Computed values

When orthorhombic GePS (space group #52) is calculated with r2SCAN+rVV10, the bulk over shear modulus is 1.41, the longitudinal sound speed is 4.18 km/s, the transverse sound speed is 2.53 km/s, the mean sound speed is 2.79 km/s, the Debye temperature is 295 K and the minimum lattice thermal conductivity is 0.65 W/(m K).